DFT results

[r²SCAN] HfPd9Ga2 (P4/mmm, no. 123): D(E) averaged from about 0.4 eV below to about 0.4 eV above E_F = 0.571 states/eV per atom, modulus of rigidity (Hill average) = 58.40 GPa, Hill Young's modulus E_H = 158.0 GPa, second-order elastic constant C11 = 226.2 GPa, second-order elastic constant C12 = 153.8 GPa, second-order elastic constant C13 = 158.7 GPa
[optB88-vdW] Ag12In3Sn (P4/mmm): D(E) averaged from about 0.4 eV below to about 0.4 eV above E_F = 0.299 states/eV per atom
[HSE06] ZrTa3Pt2Ge4 (P1, no. 1), P1 ordering, 44% unlike pairs: D(E) averaged from about 0.4 eV below to about 0.4 eV above E_F = 0.284 states/eV per atom
[PBEsol] PuPt2 (Fd-3m, no. 227), Co_Pt defect, 1 of 16 replaced (remark: doubtful): D(E) averaged from about 0.4 eV below to about 0.4 eV above E_F = 2.227 states/eV per atom, spin polarisation near the Fermi level = 79.97 %, net spin magnetic moment per cell = 40.28 μB, maximum site-projected spin moment = 4.990 μB